DFT results

compound & space group & theory & result & lab value \\
\hline
CsCo2As2 & I4/mmm & r2SCAN meta-GGA & energy above the hull (EAH) 0.0 meV/atom; E$_{coh}$ 3.55 eV atom⁻¹; N(E$_{F}$) 0.35 per eV per atom; bare electronic specific heat coefficient γ 4.20 mJ/(mol K²); crystallographic density D$_{x}$ 6.20 g/cm^3 & - \\
Ti$_{6}$CuTe$_{2}$ & P$\bar{6}$2m & r2SCAN meta-GGA & energy above the hull (EAH) 27 meV/atom; E$_{coh}$ 4.47 eV atom⁻¹; N(E$_{F}$) 0.52 per eV per atom; bare electronic specific heat coefficient γ 10.98 mJ/(mol K²); crystallographic density D$_{x}$ 6.35 g/cm^3; DFT+SOC formation energy -0.401 eV atom⁻¹ & - \\
Ba$_{2}$CaAl & Imm2 & r2SCAN meta-GGA & energy above the hull (EAH) 76 meV/atom; E$_{coh}$ 2.51 eV atom⁻¹; N(E$_{F}$) 0.60 per eV per atom; bare electronic specific heat coefficient γ 5.64 mJ/(mol K²); crystallographic density D$_{x}$ 3.19 g/cm^3 & - \\
SnTaSe2 & C2 & r2SCAN meta-GGA & energy above the hull (EAH) 101 meV/atom; E$_{coh}$ 4.68 eV atom⁻¹; N(E$_{F}$) 0.35 per eV per atom; bare electronic specific heat coefficient γ 3.28 mJ/(mol K²); crystallographic density D$_{x}$ 7.92 g/cm^3; DFT+SOC formation energy -0.606 eV atom⁻¹ & - \\
CaTaVIr$_{2}$ & I$\bar{4}$m2 & r2SCAN meta-GGA & energy above the hull (EAH) 77 meV/atom; E$_{coh}$ 6.31 eV atom⁻¹; N(E$_{F}$) 0.67 per eV per atom; bare electronic specific heat coefficient γ 7.90 mJ/(mol K²); crystallographic density D$_{x}$ 11.24 g/cm^3; DFT+SOC formation energy -0.528 eV atom⁻¹ & - \\
RbFeCrTe3 & P21/m & r2SCAN+rVV10 & energy above the hull (EAH) 11 meV/atom; E$_{coh}$ 3.42 eV atom⁻¹; N(E$_{F}$) 0.19 per eV per atom; bare electronic specific heat coefficient γ 2.64 mJ/(mol K²); crystallographic density D$_{x}$ 5.34 g/cm^3; DFT+SOC formation energy -0.576 eV atom⁻¹ & - \\
Y$_{5}$AgTe$_{4}$ & I4/m & r2SCAN+rVV10 & energy above the hull (EAH) 21 meV/atom; E$_{coh}$ 4.80 eV atom⁻¹; N(E$_{F}$) 0.33 per eV per atom; bare electronic specific heat coefficient γ 7.7 mJ/(mol K²); crystallographic density D$_{x}$ 6.19 g/cm^3; DFT+SOC formation energy -1.299 eV atom⁻¹ & - \\
ZrZnIn & P6$_{3}$/mmc & r2SCAN meta-GGA & energy above the hull (EAH) 29 meV/atom; E$_{coh}$ 3.55 eV atom⁻¹; N(E$_{F}$) 0.33 per eV per atom; bare electronic specific heat coefficient γ 2.34 mJ/(mol K²); crystallographic density D$_{x}$ 7.73 g/cm^3 & - \\
SrAg6Al6 & Immm & r2SCAN meta-GGA & energy above the hull (EAH) 17 meV/atom; E$_{coh}$ 3.27 eV atom⁻¹; N(E$_{F}$) 0.24 per eV per atom; bare electronic specific heat coefficient γ 7.4 mJ/(mol K²); crystallographic density D$_{x}$ 6.37 g/cm^3 & - \\
Ni$_{3}$IrGe$_{4}$ & Pm & r2SCAN meta-GGA & energy above the hull (EAH) 8 meV/atom; E$_{coh}$ 4.87 eV atom⁻¹; N(E$_{F}$) 0.28 per eV per atom; bare electronic specific heat coefficient γ 5.20 mJ/(mol K²); crystallographic density D$_{x}$ 9.82 g/cm^3; DFT+SOC formation energy -0.287 eV atom⁻¹ & - \\
ZrGa2-type TiAl$_{2}$ & - & r2SCAN meta-GGA & energy above the hull (EAH) 0.0 meV/atom; E$_{coh}$ 4.42 eV atom⁻¹; N(E$_{F}$) 0.36 per eV per atom; bare electronic specific heat coefficient γ 2.58 mJ/(mol K²); crystallographic density D$_{x}$ 3.59 g/cm^3 & TiAl2 (I41/amd): density = 3.512 g/cm³ (X-ray density) \\
CuCo$_{2}$Se$_{4}$ & C2/m & r2SCAN meta-GGA & energy above the hull (EAH) 97 meV/atom; E$_{coh}$ 3.62 eV atom⁻¹; N(E$_{F}$) 0.41 per eV per atom; bare electronic specific heat coefficient γ 6.72 mJ/(mol K²); crystallographic density D$_{x}$ 6.89 g/cm^3 & - \\
NiUSe$_{3}$ & Pnma & r2SCAN meta-GGA & energy above the hull (EAH) 45 meV/atom; E$_{coh}$ 4.58 eV atom⁻¹; N(E$_{F}$) 0.08 per eV per atom; bare electronic specific heat coefficient γ 0.95 mJ/(mol K²); crystallographic density D$_{x}$ 8.29 g/cm^3; DFT+SOC formation energy -1.035 eV atom⁻¹ & - \\
LaPdAl11 & C2/m & r2SCAN meta-GGA & energy above the hull (EAH) 53 meV/atom; E$_{coh}$ 3.94 eV atom⁻¹; N(E$_{F}$) 0.42 per eV per atom; bare electronic specific heat coefficient γ 12.7 mJ/(mol K²); crystallographic density D$_{x}$ 3.98 g/cm^3 & - \\
EuPdZn & Pnma & r2SCAN meta-GGA & energy above the hull (EAH) 0.0 meV/atom; E$_{coh}$ 3.24 eV atom⁻¹; N(E$_{F}$) 0.57 per eV per atom; bare electronic specific heat coefficient γ 4.02 mJ/(mol K²); crystallographic density D$_{x}$ 8.55 g/cm^3 & - \\
Mn$_{3}$Ni & P4/mmm & r2SCAN meta-GGA & energy above the hull (EAH) 7 meV/atom; E$_{coh}$ 3.72 eV atom⁻¹; N(E$_{F}$) 0.69 per eV per atom; bare electronic specific heat coefficient γ 6.48 mJ/(mol K²); crystallographic density D$_{x}$ 6.87 g/cm^3 & - \\